{"compound": "Al₆Ti₂Ta", "space_group": "C222", "method": "PBEsol", "unit cell volume [Å³]": 297.3, "number of atoms in the cell": 18}
{"compound": "Ga₂B₃", "space_group": "P-1", "method": "r2SCAN", "unit cell volume [Å³]": 986.4, "number of formula units Z": 16}